First-principles data

Within r2SCAN, TiNbPt8 in P-4m2 is found to have a unit cell volume (20 atoms) of 307.2 Å³.

Within r2SCAN, Cs2UI6 in Fm-3m is found to have a unit cell volume (Z = 4) of 1739 Å³ and a volume per atom of 48.30 Å³.